Computed values

| Crystal | Space group | Case | Method | Maximum first-shell Ge–neighbour separation r_max [angstrom] | ΔV/V0 [%] |
|---|---|---|---|---|---|
| monoclinic SnGe | C2/m, no. 12 | pressure: 4 GPa | r2SCAN | 2.605 | -6.172 |